DFT results

With HSE06, we obtain for NbTi15O32 [P-4m2, tetragonal] a theoretical band gap of 0.00 eV. Calculations on Pb3Ge3Si2 [Pmm2] (on the lattice of Sn3Ge3Si2) with HSE06 yield a theoretical band gap of 0.00 eV. With r2SCAN+rVV10, we obtain for UHgCs2Cl6 [P21/m, monoclinic] a theoretical band gap of 1.08 eV. Calculations on RuNi8Se8 [Fm-3m, cubic] with HSE06 yield a theoretical band gap of 0.00 eV. With HSE06, we obtain for V2NbTlO8 [Pnma, orthorhombic] a theoretical band gap of 3.62 eV. Calculations on Os2RuP12 [P-1, triclinic] with PBEsol+DMFT yield a theoretical band gap of 1.29 eV. Calculations on ScNbS4 [P2/c] with HSE06 yield a theoretical band gap of 1.10 eV. Calculations on ordered TbGe0.5Si0.5H [Amm2, orthorhombic] with PBEsol (remark: 4f levels left out) yield a theoretical band gap of 0.00 eV. With HISS, we obtain for RhMo2V3(101) [P4/mmm, tetragonal] (11.5 Å slab) a theoretical band gap of 0.00 eV. Calculations on Ta2H3 [Fdd2, orthorhombic] with r²SCAN yield a theoretical band gap of 0.00 eV. With HSE06, we obtain for germanous oxide [Imm2, orthorhombic] a theoretical band gap of 3.19 eV. With HSE06, we obtain for ZrBiYPbO6 [P2/c, monoclinic] a theoretical band gap of 2.92 eV.